Th₂CoN₃ (space group Immm, #71)
functional: PET-OMat-S (machine-learned potential)
volume of the conventional unit cell: 169.3 Å³
number of formula units Z: 2